| compound | symmetry | functional | remark | result | measured |
|---|---|---|---|---|---|
| Sc₃TiS₄ | Pm3̄m | r²SCAN | - | max. atomic moment 1.45 μ_B; μ0M 0.00 T; modulus of the electron spin polarization P(EF) 0.0 %; energy gain of the FM state over the most stable alternative spin configuration -191.4 meV per magnetic atom | - |
| MnNi₂ | I4/mmm | r2SCAN+rVV10 | - | max. atomic moment 3.49 μ_B; μ0M 0.00 T; modulus of the electron spin polarization P(EF) 0.0 %; energy gain of the FM state over the most stable alternative spin configuration -42.8 meV per magnetic atom | - |
| YScSn | Pnma | r²SCAN | - | max. atomic moment 0.62 μ_B; μ0M 0.27 T; modulus of the electron spin polarization P(EF) 5 %; energy gain of the FM state over the most stable alternative spin configuration 34.2 meV per magnetic atom | - |
| BaCl3 | P63/mmc | r2SCAN+rVV10 | the magnetic order is undecided | max. atomic moment 0.33 μ_B; μ0M 0.11 T; modulus of the electron spin polarization P(EF) 100 %; energy gain of the FM state over the most stable alternative spin configuration 0.0 meV per magnetic atom | - |
| KCoVO4 | R-3 | r2SCAN+U+rVV10 | - | max. atomic moment 2.58 μ_B; μ0M 0.00 T; energy gain of the FM state over the most stable alternative spin configuration -9 meV per magnetic atom | - |
| ThU₂Sb₂N₃ | P4/nmm | r²SCAN | the magnetic order is undecided | max. atomic moment 1.45 μ_B; μ0M 0.20 T; modulus of the electron spin polarization P(EF) 92 %; energy gain of the FM state over the most stable alternative spin configuration 0.0 meV per magnetic atom | - |
| jimboite (manganese orthoborate) | - | r²SCAN | - | max. atomic moment 4.20 μ_B; μ0M 0.00 T; energy gain of the FM state over the most stable alternative spin configuration -35 meV per magnetic atom | - |
| LaThI₄ | Pmma | vdW-DF3-opt2 | the magnetic order is undecided | max. atomic moment 0.16 μ_B; μ0M 0.03 T; modulus of the electron spin polarization P(EF) 35 %; energy gain of the FM state over the most stable alternative spin configuration 14 meV per magnetic atom | - |
| FeNi₄Al₃ | Im3̄m | r²SCAN | - | max. atomic moment 3.04 μ_B; μ0M 0.00 T; modulus of the electron spin polarization P(EF) 0.0 %; energy gain of the FM state over the most stable alternative spin configuration -116 meV per magnetic atom | - |
| CuMgMn₄Ge₂O₁₂ | P1 | r²SCAN | the magnetic order is undecided | max. atomic moment 3.87 μ_B; μ0M 0.00 T; modulus of the electron spin polarization P(EF) 0.0 %; energy gain of the FM state over the most stable alternative spin configuration -68 meV per magnetic atom | - |
| NaMnIO6 | P312 | r²SCAN | - | max. atomic moment 2.48 μ_B; μ0M 0.00 T; energy gain of the FM state over the most stable alternative spin configuration -4 meV per magnetic atom | - |
| LaTiOsO₆ | P312 | r²SCAN | - | max. atomic moment 1.38 μ_B; μ0M 0.00 T; energy gain of the FM state over the most stable alternative spin configuration -7.2 meV per magnetic atom | - |
| MnRu | Pm3̄m | r²SCAN | - | max. atomic moment 3.41 μ_B; μ0M 1.37 T; modulus of the electron spin polarization P(EF) 62 %; energy gain of the FM state over the most stable alternative spin configuration 28 meV per magnetic atom | - |
| paramontroseite VO2 | Pnma | r²SCAN | - | max. atomic moment 0.85 μ_B; μ0M 0.37 T; modulus of the electron spin polarization P(EF) 100 %; energy gain of the FM state over the most stable alternative spin configuration 14 meV per magnetic atom | - |
| ferric oxide | I2₁2₁2₁ | r2SCAN+U | - | max. atomic moment 3.96 μ_B; μ0M 0.53 T; energy gain of the FM state over the most stable alternative spin configuration -275 meV per magnetic atom | Fe2O3 (α, corundum, R-3c): ordered moment 5 μB (for Fe, approximate, neutron diffraction); Fe2O3 (γ): saturation magnetisation 0.478 T (298 K) |
| MnAlO3 | Pna21 | r²SCAN | the magnetic order is undecided | max. atomic moment 3.33 μ_B; μ0M 0.94 T; energy gain of the FM state over the most stable alternative spin configuration 1 meV per magnetic atom | - |